Simulation summary

MACE-MPA-0 (machine-learned potential) gives orthorhombic intermetallic ZrTaAl₄ (Imma) a cell volume V (24 atoms) of 408.3 Å³.
AM05 gives CuAg4Sn (C2/m) a unit cell volume of 203.5 Å³, a number of formula units Z of 2 and a volume per atom of 16.95 Å³.
MACE-MPA-0 (machine-learned potential) predicts that MnP-type ruthenium arsenide (remark: doubtful: it relaxed to a cell whose proportions differ from the given one's by over 8%) has a unit cell volume (8 atoms) of 125.1 Å³.
r2SCAN+rVV10 predicts that monoclinic In₄Ga₂Te₃Se₃ (Cm) has a unit-cell volume (Z = 2) of 738.2 Å³ and a volume per atom of 30.76 Å³.
CHGNet 0.3.0 (machine-learned potential) gives BaV4O9 (Pmmn) a conventional cell volume of 352.7 Å³, a number of formula units Z of 2 and a volume per atom of 12.60 Å³.
r2SCAN gives Mo5Ru3 (P4/mmm) a volume of the conventional unit cell (8 atoms) of 120.5 Å³.
PBE gives orpiment (diarsenic trisulfide) (remark: it relaxed far from the starting structure) a unit-cell volume (Z = 4) of 586.4 Å³ and a volume per atom of 29.32 Å³.
PBE predicts that full-Heusler Ru₂VSi has a unit-cell volume (Z = 4) of 208.8 Å³ and a volume per atom of 13.05 Å³.